According to r2SCAN+rVV10 with HSE06 band edges, a vacancy on the Sr sublattice in SrTeSe2 [Pm] (1a site, fractional coordinates 0, 0, 0, growth limit where the defect forms most readily) (remark: further charges may be stable) has an E_f(q = -2, E_F = E_VBM) of 1.54 eV, an E_f(q = -3, E_F = E_VBM) of 2.91 eV and an E_f(q = -4, E_F = E_VBM) of 4.31 eV.

At the r2SCAN with HSE06 band edges level, a substitutional N impurity at the O site in theta-Al2O3 (4i site at (0.5, 0, 0.76)) shows a zero-phonon line energy E_ZPL for capture of a hole by the defect with charge -1 of 3.44 eV, a lattice relaxation energy for hole capture by the -1 charge state of 1.24 eV, an average phonon energy for hole capture in charge state -1 of 84 meV, a S (Huang–Rhys, lower bound) for h⁺ capture at q = -1 of 14.8, a crossing-point barrier for nonradiative multiphonon hole capture by the center in charge state -1 of 0.98 eV and a free-to-bound emission peak (radiative hole capture, initial q = -1) of 2.20 eV.